AlNaO₂ (I-42d, No. 122) was studied in HISS, where its lowest optical phonon at the zone centre (negative if imaginary) equals 145.6 cm⁻¹. Within r2SCAN+D3(BJ), 1T-HfSe₂ is found to have a lowest optical phonon at the zone centre (negative if imaginary) of 106.3 cm⁻¹, a mean lattice thermal conductivity at 300 K of 8.413 W/(m K), a lattice thermal conductivity across the c axis at 300 K of 11.58 W/(m K), a lattice thermal conductivity along the c axis at 300 K of 2.082 W/(m K) and a mean lattice thermal conductivity at 300 K with a single isotope of each element of 8.502 W/(m K). Within MACE-MPA-0 (machine-learned potential), Nb₃TaAs₂P₂ (Cm, No. 8) ((001) in-plane biaxial strain of -3.6%) is found to have a lowest optical phonon at the zone centre (negative if imaginary) of 112.1 cm⁻¹. Within r2SCAN meta-GGA, SnRh₂Ba (R-3m, No. 166) (+0.75% strain applied along the [0001] axis) is found to have a lowest optical phonon at the zone centre (negative if imaginary) of 54.24 cm⁻¹. Measurements on unstrained AlN (2H, P63mc) find a thermal conductivity of 2.85 W/(cm K). Measurements on unstrained AlN (P63mc) find a thermal conductivity of 260 W/(m K) (substrate ceramic). Measurements on unstrained AlN (phase not stated) find a thermal conductivity of 185 W/(m K) (ceramic, sintered with 5% YF3, yttrium aluminate second phase). Within r2SCAN meta-GGA, AlN (P4₂/mnm, No. 136) ((110) in-plane biaxial strain of +2%) is found to have a lowest optical phonon at the zone centre (negative if imaginary) of 140.6 cm⁻¹, a mean lattice thermal conductivity at 300 K of 208.6 W/(m K), a lattice thermal conductivity across the c axis at 300 K of 180.7 W/(m K), a lattice thermal conductivity along the c axis at 300 K of 264.4 W/(m K) and a mean lattice thermal conductivity at 300 K with a single isotope of each element of 208.8 W/(m K). KZrF5 (Immm) was studied in GGA-PBEsol, where its lowest optical phonon at the zone centre (negative if imaginary) equals 31.18 cm⁻¹, its mean electronic relative permittivity equals 1.940 and its long-wavelength refractive index (mean over directions) equals 1.393. IrLi₂Sb (F-43m, No. 216) was studied in HSE06 hybrid DFT, where its lowest optical phonon at the zone centre (negative if imaginary) equals 145.3 cm⁻¹. Ni₂CoTa₃Si₃ (P3m1, No. 156) was studied in MACE-MPA-0 (machine-learned potential), where its lowest optical phonon at the zone centre (negative if imaginary) equals 62.52 cm⁻¹. Within Stillinger-Weber (force field), Hg₆CdSe₇ (R3m, No. 160) is found to have a lowest optical phonon at the zone centre (negative if imaginary) of 19.92 cm⁻¹. LaGe5 (Immm) (+2.25% biaxial strain in the (100) plane, other dimensions held) was studied in GGA-PBEsol, where its lowest optical phonon at the zone centre (negative if imaginary) equals 73.75 cm⁻¹. Nb₂VCN₂ (I4/mmm, No. 139) was studied in GGA-PBEsol, where its lowest optical phonon at the zone centre (negative if imaginary) equals 123.2 cm⁻¹. Within HSE12s, CaZrBi2 (R-3m) is found to have a lowest optical phonon at the zone centre (negative if imaginary) of 87.58 cm⁻¹. Within r2SCAN+rVV10, PtTiS₂Se₂ (C2/m, No. 12) (fixed SnPtS₂Se₂ cell) is found to have a lowest optical phonon at the zone centre (negative if imaginary) of -138.1 cm⁻¹. Within r2SCAN meta-GGA, Sb₂SO₆ (C2/c, No. 15) ((010) in-plane biaxial strain of -0.75%) is found to have a lowest optical phonon at the zone centre (negative if imaginary) of 46.68 cm⁻¹, a mean electronic relative permittivity of 3.922 and a long-wavelength refractive index (mean over directions) of 1.980. Within r2SCAN meta-GGA, V₂Ba₂Se₂OF₂ (I4/mmm, No. 139) (uniaxially strained by +1.5% along [100], zero transverse strain) (remark: not the ground state) is found to have a lowest optical phonon at the zone centre (negative if imaginary) of 68.23 cm⁻¹. PbSiC (Cm, No. 8) was studied in HSE06 hybrid DFT, where its lowest optical phonon at the zone centre (negative if imaginary) equals -45.31 cm⁻¹.